DFT results

| formula | space group | functional | result |
|---|---|---|---|
| W2TiS2Se4 | P3m1 | r²SCAN+D3(BJ) | cell volume per atom 20.6 Å^3/atom |
| orthorhombic Ag2BaSnSe4(010) with a cubic ZnTe(111)B overlayer | - | r²SCAN+rVV10 | ideal work of separation 0.412 J m⁻²; shortest interfacial contact distance 2.40 Å; interfacial dipole energy 0.981 eV |